Within PBE+D3(BJ), Al<sub>4</sub>Se<sub>3</sub>S (P3m1) is found to have a volume of the unit cell of 190.0 Å³, a number of formula units Z of 1 and a volume per atom of 23.75 Å³. Within vdW-DF3-opt2, CaCuGeSi<sub>2</sub> (I4mm) is found to have a volume of the unit cell of 175.7 Å³ and a number of formula units Z of 2. ordered In<sub>0.4</sub>Al<sub>0.6</sub>As<sub>0.8</sub>Sb<sub>0.2</sub> (Imm2) was studied in DFT (PBEsol), where its volume of the unit cell (20 atoms) equals 521.5 Å³. Within PBE+U, Ba<sub>2</sub>RhVO<sub>6</sub> (Fm-3m) is found to have a volume of the unit cell of 511.2 Å³, a number of atoms in the cell of 40 and a volume per atom of 12.78 Å³. Ti<sub>2</sub>Pt (I4/mmm) was studied in EAM (force field), where its volume of the unit cell equals 101.6 Å³, its number of atoms in the cell equals 6 and its volume per atom equals 16.93 Å³. Within DFT (PBEsol), Cu3SbSe4 (Amm2) is found to have a volume of the unit cell of 339.6 Å³ and a number of formula units Z of 2. Within DFT (PBEsol), Hf<sub>3</sub>Rh<sub>4</sub>Ni (P4/mmm) is found to have a volume of the unit cell (Z = 1) of 124.5 Å³ and a volume per atom of 15.57 Å³. KBa<sub>2</sub>BiO<sub>5</sub> (Immm) was studied in r2SCAN+D4, where its volume of the unit cell (Z = 2) equals 336.3 Å³.